Computed values

r²SCAN run on SrMoO3 (strontium molybdenum oxide) in P4/mmm, XPS Mo 3d signal, reference: molybdenum, in space group 229 finished: binding energy relative to the Fermi level = 229.18 eV, core-level shift = 1.28 eV, core-level shift in the initial-state approximation = 1.45 eV, screening contribution to the core-level shift = -0.17 eV
r²SCAN run on Ni3Pt in I4/mmm, Pt 4f core level, reference: platinum, in space group 225 finished: binding energy relative to the Fermi level = 71.74 eV, core-level shift = 0.67 eV, core-level shift in the initial-state approximation = 0.29 eV, screening contribution to the core-level shift = 0.38 eV
HSE06 run on alpha-SrSi2, XPS Sr 3d5/2 signal finished: binding energy relative to the Fermi level = 132.68 eV